DFT results

Formula & Space group & Method & Remark & Magnetic moment per formula unit [μB] \\
\hline
rhombohedral Ba7SrPb4Ti4O24 & #166 & r²SCAN & - & 0.00 \\
orthorhombic NbCoRu2 intermetallic & #38 & r²SCAN & - & 0.00 \\
rhombohedral FePtNi2 intermetallic & #166 & GGA-PBE & another spin order may be lower & 4.26 \\
Cd2CoBiO6 & Cmc21 & r²SCAN & another spin order may be lower & 4.03 \\
hexagonal iron copper silicide FeCuSi & #194 & PBEsol+SOC & not the ground state & 1.19 \\
Bi4Te5S & Cm & HSE06+D3 & - & 0.00 \\
orthorhombic La4FeSb2S10 & #57 & B3LYP & in its own antiferromagnetic order & 0.00 \\
KNbO2F2 & P21/m & r2SCAN+rVV10 & - & 0.00 \\
monoclinic chromium iron aluminum oxide Cr5Fe6AlO16 & #8 & r²SCAN & another spin order may be lower & 0.70 \\
L12 Ni3Fe & #221 & LAK & - & 5.49 \\
tetragonal K2PdSi5S12 & #85 & r²SCAN & - & 0.00 \\
monoclinic lithium ytterbium tungsten oxide LiYbW2O8 & #13 & r2SCAN+D3 & - & 1.00 \\
triclinic lithium iron oxide LiFe3O4 & #1 & r2SCAN+U & - & 5.00 \\
orthorhombic barium yttrium silver selenide BaYAgSe3 & #63 & HSEsol & - & 0.00 \\
MgCoF6 & R-3 & r2SCAN+U & the magnetic order is undecided & 0.00 \\
monoclinic barium iron sulfide BaFe2S3 & #6 & r²SCAN & - & 0.00 \\
tetragonal thallium copper palladium fluoride Tl2CuPdF6 & #139 & r2SCAN+U & - & 0.00 \\
tetragonal zinc gallium aluminum sulfide ZnGaAlS4 & #82 & HSE & - & 0.00 \\
AlSe & P63/mmc & rev-vdW-DF2 & - & 0.00 \\
cubic potassium hafnium ruthenium oxide K2HfRuO6 & #225 & TM & doubtful: the cells may be in different spin or electronic states, so their differences needn't come from the stated change; another spin order may be lower & 1.24 \\
Hf3InB2 & P63/mmc & r²SCAN & - & 0.00 \\
tetragonal URuSn5 intermetallic & #123 & optB86b-vdW & another spin order may be lower & 2.33 \\
cubic Sr2As7I & #198 & r²SCAN & - & 0.00 \\
Ca2Ni2O5 & C2 & r2SCAN+U & - & 0.00 \\